Simulation summary

When Na2Cd3Br8 (C2/m) (at 300 K) is calculated with r2SCAN+rVV10, the 3rd-order/2nd-order force ratio in percent for thermal displacements with classical statistics is 29, the 100 × τ_4ph⁻¹/τ_total⁻¹ for heat-carrying modes is 19 and the percentage contribution of tunneling to thermal conductivity is 30. When NiV2Te2O10 (P-1) (at 600 K) is calculated with r2SCAN+U, the 3rd-order/2nd-order force ratio in percent for thermal displacements with classical statistics is 20, the 100 × τ_4ph⁻¹/τ_total⁻¹ for heat-carrying modes is 11 and the percentage contribution of tunneling to thermal conductivity is 24. We ran r2SCAN on Sr3UZr2N6 (C2/m, #12) (at 300 K) and found that its 3rd-order/2nd-order force ratio in percent for thermal displacements with classical statistics is 12, its 100 × τ_4ph⁻¹/τ_total⁻¹ for heat-carrying modes is 6 and its percentage contribution of tunneling to thermal conductivity is 5. We ran r2SCAN on Li3AlSiO5 (Pna21, #33) (at 300 K) and found that its 3rd-order/2nd-order force ratio in percent for thermal displacements with classical statistics is 16, its 100 × τ_4ph⁻¹/τ_total⁻¹ for heat-carrying modes is 4 and its percentage contribution of tunneling to thermal conductivity is 5. When orthorhombic SiP (Cmc21) (at 600 K) is calculated with r2SCAN+rVV10, the 3rd-order/2nd-order force ratio in percent for thermal displacements with classical statistics is 19, the 100 × τ_4ph⁻¹/τ_total⁻¹ for heat-carrying modes is 11 and the percentage contribution of tunneling to thermal conductivity is 1. We ran r2SCAN on RbHB2P2O9 (P21/c, #14) (at 300 K) and found that its 3rd-order/2nd-order force ratio in percent for thermal displacements with classical statistics is 13. When Ca2NF (Fd-3m) (at 300 K) is calculated with r2SCAN, the 3rd-order/2nd-order force ratio in percent for thermal displacements with classical statistics is 15, the 100 × τ_4ph⁻¹/τ_total⁻¹ for heat-carrying modes is 15 and the percentage contribution of tunneling to thermal conductivity is 14. When ordered Ge0.25Si0.75 (P-4m2, #115) (at 600 K) is calculated with r2SCAN, the 3rd-order/2nd-order force ratio in percent for thermal displacements with classical statistics is 19, the 100 × τ_4ph⁻¹/τ_total⁻¹ for heat-carrying modes is 12 and the percentage contribution of tunneling to thermal conductivity is 0.00. We ran r2SCAN+rVV10 on PrOBr (P4/nmm, #129) (at 600 K) and found that its 3rd-order/2nd-order force ratio in percent for thermal displacements with classical statistics is 20, its 100 × τ_4ph⁻¹/τ_total⁻¹ for heat-carrying modes is 16 and its percentage contribution of tunneling to thermal conductivity is 5. When Ca2Ag3RuO6 (C2/m, #12) (at 300 K) is calculated with r2SCAN, the 3rd-order/2nd-order force ratio in percent for thermal displacements with classical statistics is 18, the 100 × τ_4ph⁻¹/τ_total⁻¹ for heat-carrying modes is 26 and the percentage contribution of tunneling to thermal conductivity is 4. When FeGa2S4 (I-42m, #121) (at 600 K) is calculated with r2SCAN, the 3rd-order/2nd-order force ratio in percent for thermal displacements with classical statistics is 26, the 100 × τ_4ph⁻¹/τ_total⁻¹ for heat-carrying modes is 13 and the percentage contribution of tunneling to thermal conductivity is 2. We ran r2SCAN+U on CoPtRuO6 (P-31c, #163) (at 600 K) and found that its 3rd-order/2nd-order force ratio in percent for thermal displacements with classical statistics is 21, its 100 × τ_4ph⁻¹/τ_total⁻¹ for heat-carrying modes is 7 and its percentage contribution of tunneling to thermal conductivity is 9. When AlB2-type CrB2 (P6/mmm) (at 600 K) is calculated with r2SCAN, the 3rd-order/2nd-order force ratio in percent for thermal displacements with classical statistics is 19, the 100 × τ_4ph⁻¹/τ_total⁻¹ for heat-carrying modes is 11 and the percentage contribution of tunneling to thermal conductivity is 0.00. When BiCoTeO6 (P-31c, #163) (at 600 K) is calculated with r2SCAN+U, the 3rd-order/2nd-order force ratio in percent for thermal displacements with classical statistics is 18, the 100 × τ_4ph⁻¹/τ_total⁻¹ for heat-carrying modes is 12 and the percentage contribution of tunneling to thermal conductivity is 12. When BaAl2Si2O8 (P21/c) (at 600 K) is calculated with r2SCAN, the 3rd-order/2nd-order force ratio in percent for thermal displacements with classical statistics is 19, the 100 × τ_4ph⁻¹/τ_total⁻¹ for heat-carrying modes is 14 and the percentage contribution of tunneling to thermal conductivity is 34. When 2H-CuFeO2 (P63/mmc, #194) (at 600 K) is calculated with r2SCAN+U, the 3rd-order/2nd-order force ratio in percent for thermal displacements with classical statistics is 26, the 100 × τ_4ph⁻¹/τ_total⁻¹ for heat-carrying modes is 22 and the percentage contribution of tunneling to thermal conductivity is 4. We ran r2SCAN on melilite-type Ho2Be2SiO7 (at 600 K) and found that its 3rd-order/2nd-order force ratio in percent for thermal displacements with classical statistics is 20, its 100 × τ_4ph⁻¹/τ_total⁻¹ for heat-carrying modes is 13 and its percentage contribution of tunneling to thermal conductivity is 22. We ran r2SCAN on ordered Hg0.5Zn0.5S (Pmc21, #26) (at 300 K) and found that its 3rd-order/2nd-order force ratio in percent for thermal displacements with classical statistics is 24, its 100 × τ_4ph⁻¹/τ_total⁻¹ for heat-carrying modes is 27 and its percentage contribution of tunneling to thermal conductivity is 6. When VBr2 (P-3m1, #164) (at 600 K) is calculated with r2SCAN+U+rVV10, the 3rd-order/2nd-order force ratio in percent for thermal displacements with classical statistics is 29, the 100 × τ_4ph⁻¹/τ_total⁻¹ for heat-carrying modes is 22 and the percentage contribution of tunneling to thermal conductivity is 1. When rhombohedral B4C (R-3m) (at 600 K) is calculated with r2SCAN, the 3rd-order/2nd-order force ratio in percent for thermal displacements with classical statistics is 18, the 100 × τ_4ph⁻¹/τ_total⁻¹ for heat-carrying modes is 3 and the percentage contribution of tunneling to thermal conductivity is 1. When Na3Sr3GaP4 (P63mc, #186) (at 300 K) is calculated with r2SCAN+rVV10, the 3rd-order/2nd-order force ratio in percent for thermal displacements with classical statistics is 20, the 100 × τ_4ph⁻¹/τ_total⁻¹ for heat-carrying modes is 6 and the percentage contribution of tunneling to thermal conductivity is 16. We ran r2SCAN+rVV10 on Tl2Sc2TeS6 (C2/m) (at 300 K) and found that its 3rd-order/2nd-order force ratio in percent for thermal displacements with classical statistics is 19, its 100 × τ_4ph⁻¹/τ_total⁻¹ for heat-carrying modes is 19 and its percentage contribution of tunneling to thermal conductivity is 18. When Y3BiO3 (C2/m, #12) (at 300 K) is calculated with r2SCAN, the 3rd-order/2nd-order force ratio in percent for thermal displacements with classical statistics is 16, the 100 × τ_4ph⁻¹/τ_total⁻¹ for heat-carrying modes is 13 and the percentage contribution of tunneling to thermal conductivity is 13. We ran r2SCAN+rVV10 on salesite (Cu(IO3)(OH)) (at 300 K) and found that its 3rd-order/2nd-order force ratio in percent for thermal displacements with classical statistics is 19. We ran r2SCAN on MgF2 (Pa-3) (at 600 K) and found that its 3rd-order/2nd-order force ratio in percent for thermal displacements with classical statistics is 23, its 100 × τ_4ph⁻¹/τ_total⁻¹ for heat-carrying modes is 13 and its percentage contribution of tunneling to thermal conductivity is 22. When olivine-type CaMnSiO4 (at 300 K) is calculated with r2SCAN+U, the 3rd-order/2nd-order force ratio in percent for thermal displacements with classical statistics is 14, the 100 × τ_4ph⁻¹/τ_total⁻¹ for heat-carrying modes is 6 and the percentage contribution of tunneling to thermal conductivity is 9. When Rb2Si2S5 (C2/c) (at 300 K) is calculated with r2SCAN+rVV10, the 3rd-order/2nd-order force ratio in percent for thermal displacements with classical statistics is 18, the 100 × τ_4ph⁻¹/τ_total⁻¹ for heat-carrying modes is 16 and the percentage contribution of tunneling to thermal conductivity is 34. We ran r2SCAN+U on TiV3O8 (P1, #1) (at 600 K) and found that its 3rd-order/2nd-order force ratio in percent for thermal displacements with classical statistics is 22, its 100 × τ_4ph⁻¹/τ_total⁻¹ for heat-carrying modes is 8 and its percentage contribution of tunneling to thermal conductivity is 19. We ran r2SCAN+U on LaMnO4 (I41/amd, #141) (at 600 K) and found that its 3rd-order/2nd-order force ratio in percent for thermal displacements with classical statistics is 22, its 100 × τ_4ph⁻¹/τ_total⁻¹ for heat-carrying modes is 15 and its percentage contribution of tunneling to thermal conductivity is 11. We ran r2SCAN+U on MnRh2O4 (Fd-3m, #227) (at 300 K) and found that its 3rd-order/2nd-order force ratio in percent for thermal displacements with classical statistics is 15, its 100 × τ_4ph⁻¹/τ_total⁻¹ for heat-carrying modes is 6 and its percentage contribution of tunneling to thermal conductivity is 1. We ran r2SCAN+U+rVV10 on MoCl3 (P-31c, #163) (at 300 K) and found that its 3rd-order/2nd-order force ratio in percent for thermal displacements with classical statistics is 18 and its 100 × τ_4ph⁻¹/τ_total⁻¹ for heat-carrying modes is 12. We ran r2SCAN on Mg2Te3O8 (C2/c, #15) (at 600 K) and found that its 3rd-order/2nd-order force ratio in percent for thermal displacements with classical statistics is 21, its 100 × τ_4ph⁻¹/τ_total⁻¹ for heat-carrying modes is 13 and its percentage contribution of tunneling to thermal conductivity is 32.